{"compound": "Li8Zn2Ge3", "space_group": "R-3c", "method": "r2SCAN", "ε1 at 633 nm": 19, "ε2 at 633 nm": 8.9}
{"compound": "Au8Al2Si", "space_group": "Immm", "method": "r2SCAN", "ε1 at 633 nm": -11, "ε2 at 633 nm": 19}